Computed values

trigonal Mo₂Te₆W (P3m1) by r2SCAN with spin–orbit coupling → conduction-band spin splitting Δ_c 26 meV